A random alloy of GeTe0.756Se0.244 (space group R3m) was studied in HSE06, where its calculated bandgap equals 0.77 eV.
cubic ordered Mg0.75Zn0.25O (space group No. 221) (+1% biaxial strain in the (001) plane) was studied in rigid-ion Morse (force field), where its volume per atom equals 9.5 Å3/atom.
tetragonal Sc2PdGa (space group No. 123) was studied in r2SCAN, where its volume per atom equals 18.3 Å3/atom.
Within r²SCAN+rVV10, a-C58Si32B10 (mass density 2.629 g cm⁻³) (remark: a learned potential made the glass; this method failed its lab check; its conductivities tend to be low) is found to have an Allen-Feldman thermal conductivity at 600 K of 1.54 W/m·K.
monoclinic CsBa2SnS4Cl (space group No. 14) (on the r2SCAN+rVV10 structure) was studied in HLE17, where its calculated minimum direct energy gap equals 2.94 eV.
Cu3GaF8 (space group C2) was studied in HSE06, where its calculated bandgap Eg for a single spin orientation equals 4.62 eV.
Within r²SCAN+U, CsBa2UO5 (space group Immm) is found to have a size of the spin moment per uranium atom with spin-orbit interaction included of 0.85 μ_B.
monoclinic Sc2Zr3NbN6 (space group No. 12) was studied in r2SCAN, where its partial DOS of Sc 3d states at EF per eV and Sc atom equals 0.19, its partial DOS of Zr 4d states at EF per eV and Zr atom equals 0.29, its partial DOS of Nb 4d states at EF per eV and Nb atom equals 1.14 and its partial DOS of N 2p states at EF per eV and N atom equals 0.096.
orthorhombic barium fluoride (space group No. 62) was studied in r2SCAN, where its ω_max equals 377 cm-1, its highest zone-centre LO frequency equals 377 cm-1, its average phonon wavenumber equals 177 cm-1, its Debye temperature from the mean phonon frequency equals 340 K, its largest phonon band gap equals 18 cm-1 and its energy of zero-point lattice vibrations equals 33.0 meV per atom. Measurements on BaF2 (CaF2 type, Fm-3m) find a Debye temperature of 294 K (298 K, diffraction, X-ray Debye-Waller factors). Measurements on BaF2 (fluorite, Fm-3m) find a zone-centre LO phonon of 330 cm⁻¹ (80 K).
Within r2SCAN, Y2AgGa (space group Amm2) is found to have a Vzz at the Ag nucleus of 10.7 ×10²¹ V/m², an asymmetry parameter η of the Ag EFG tensor of 0.04, a Vzz at the Ga nucleus of 6.68 ×10²¹ V/m², an asymmetry parameter η of the Ga EFG tensor of 0.08, a Ga quadrupolar coupling constant CQ (absolute value) of 27.6 MHz and a Ga NQR frequency ν_NQR (highest line) of 13.8 MHz.
Within rVV10, monoclinic HgCPN (space group No. 11) (remark: doubtful: the cell and its end members may not have kept one structure) is found to have an enthalpy of mixing ΔH_mix from the P21/c end members HgCN2 and HgCP2 of -213.4 meV per atom.
Within r²SCAN+rVV10, HfSeS on SnSe2 is found to have a binding energy Eb of 13.1 meV/Å², a vdW gap width of 3.38 angstrom and an interfacial dipole step ΔV of 0.0255 eV.
Within HSE06 + SOC, holes in orthorhombic Sc4O4Se3 (space group No. 38) is found to have a Seebeck coefficient (1e+18 cm⁻³ doping, 600 K) of 624 uV/K, a Seebeck coefficient (1e+19 cm⁻³ doping, 600 K) of 426 uV/K and a Seebeck coefficient (1e+20 cm⁻³ doping, 600 K) of 230 uV/K.
Within PET-OMat-S (machine-learned potential), orthorhombic WRuCoNi (space group No. 47) (remark: without LO-TO splitting) is found to have a highest Γ-point phonon frequency of 248 cm-1.
Within DD-RSH-CAM, interstitial N in 4H-SiC (space group P63mc) is found to have a ZPL (e⁻ capture at q = +1) of 2.28 eV, a lattice relaxation energy for electron capture by the +1 charge state of 0.46 eV, a mean phonon energy ħω for electron capture at q = +1 of 113 meV, a lower-bound estimate of the Huang–Rhys parameter S for electron trapping in charge state +1 of 4.1, a classical barrier for nonradiative electron capture in the +1 charge state of 1.78 eV and a luminescence band maximum for radiative capture of an electron by the defect with charge +1 of 1.82 eV.
cubic YH2(110) on top of loellingite FeAs2(010) was studied in r²SCAN+rVV10 (remark: this method failed a lab check: work of separation), where its separation work equals 1.83 J/m².